* Sc4ZnC2Pb (P-6m2, #187): LAK mean density of states in a window of roughly ±0.2 eV centred on EF 0.581 states/eV per atom
* AlPt4Ti (Cmmm, #65), (001) in-plane biaxial strain of +3%: PET-MAD-S 1.6 (machine-learned potential) lowest ω_opt(Γ) (< 0 if imaginary) 49.67 1/cm